Calculated properties

Calculations on Sn₃Se₅ (space group P2₁/m) with r2SCAN+rVV10 yield a cell volume V (Z = 2) of 428.8 Å³. With r2SCAN meta-GGA, we obtain for AgHg₆F₁₂ (space group R3̄) a cell volume (hexagonal axes) of 904.6 Å³, a number of formula units Z of 3 and a volume per atom of 15.87 Å³. With DFT (PBEsol), we obtain for LaOsSi₃ (space group I4mm) a volume of the conventional unit cell (10 atoms) of 179.4 Å³. Calculations on CaSnTe₂ (space group P4/mmm) with r2SCAN meta-GGA yield a cell volume (4 atoms) of 130.1 Å³.